First-principles data

* (100) KNa2CrO4 surface (space group I-42m), 5.7 Å thick film: HISS (remark: doubtful: it includes the strain energy of another functional's geometry) surface energy γ 0.4 J/m^2
* HfPd3 (space group R-3m), (0001) surface, 4.6 Å film: r2SCAN meta-GGA surface energy γ 1.7 J/m^2
* (010) YThCrCoSi4 surface (space group Pmmn): r2SCAN meta-GGA surface energy γ 1.5 J/m^2
* (221) Sm3GaS6 surface (space group Cmc21): r2SCAN meta-GGA surface energy γ 0.6 J/m^2
* (010) AuGaS2 surface (space group Cc), 12.6 Å thick film: HSE06 hybrid DFT surface energy γ 0.3 J/m^2
* (10-11) SrPd2Ag3 surface (space group P6/mmm): r2SCAN meta-GGA surface energy γ 1.1 J/m^2
* (010) Li3GaGe2 surface (space group Cmcm): r2SCAN+rVV10 surface energy γ 0.6 J/m^2
* Na2TmWO4(PO4) (space group Ibca), (001)-oriented surface, 2 O termination above W: r2SCAN meta-GGA surface energy γ 0.4 J/m^2
* (100) LiCu3TiS4 surface (space group P-43m): r2SCAN meta-GGA (remark: may be polar) surface energy γ 1.1 J/m^2
* (40-1) VSCl surface (space group C2/m): r2SCAN+rVV10 surface energy γ 0.3 J/m^2
* Rb2AgAuH6 (space group I4/mmm), (100) surface, 11.7 Å film: LAK (remark: doubtful: it includes the strain energy of another functional's geometry) surface energy γ 0.2 J/m^2
* (110) PtPb3Bi surface (space group P42/mnm), Bi termination above 4 Pb: r2SCAN+rVV10 surface energy γ 0.4 J/m^2
* (100) antifluorite Ir2P surface: r2SCAN meta-GGA surface energy γ 2.0 J/m^2
* Ba2CaTeO6 (space group Fm-3m), (110) surface, 11.8 Å film: r2SCAN meta-GGA surface energy γ 1.2 J/m^2
* L12 HfPt3 (space group Pm-3m), (111) surface: r2SCAN meta-GGA surface energy γ 1.9 J/m^2
* (102) LiZnBe5BO8 surface (space group P-42m): r2SCAN meta-GGA (remark: may be polar) surface energy γ 1.4 J/m^2